Calculations on MgCdZn2Te2S2 [Cm] with optPBE-vdW yield a cell volume of 434.7 Å³, a number of formula units Z of 2 and a volume per atom of 27.17 Å³.
Calculations on orthorhombic Pd6Al5 [No. 71] with revTPSS yield a unit cell volume of 323.6 Å³ and a number of atoms in the cell of 22.
Calculations on tetragonal AgInSnTe4 [No. 82] with SCAN+rVV10 yield a volume of the unit cell of 474.2 Å³ and a number of atoms in the cell of 14.
With r²SCAN, we obtain for hexagonal Li3P [No. 194] a unit-cell volume of 117.0 Å³ and a number of atoms in the cell of 8.
Calculations on Hf3Ti5Si8 [Pm] with PET-MAD-S 1.6 (machine-learned potential) yield a unit-cell volume (16 atoms) of 250.5 Å³.
With r²SCAN, we obtain for Ba2ZnS3 [Pnma] a unit cell volume (Z = 4) of 646.1 Å³ and a volume per atom of 26.92 Å³.
With HSE06+D3, we obtain for trigonal Li2ZrP2 [No. 164] a cell volume (Z = 1) of 79.15 Å³.
With r2SCAN+SOC, we obtain for tetragonal MgPt4AgSb [No. 123] a cell volume V (Z = 1) of 120.4 Å³ and a volume per atom of 17.19 Å³.
With PET-OMat-S (machine-learned potential), we obtain for orthorhombic MoVSi [No. 62] a unit-cell volume of 166.8 Å³ and a number of atoms in the cell of 12.
With r²SCAN, we obtain for cubic Na3AgO [No. 221] a volume of the conventional unit cell (Z = 1) of 96.22 Å³.
With LDA, we obtain for orthorhombic CuAlSTe [No. 24] a cell volume V of 344.6 Å³ and a number of atoms in the cell of 16.
Calculations on cubic ZrIrAs [No. 215] with PBEsol yield a cell volume of 236.1 Å³ and a number of atoms in the cell of 12.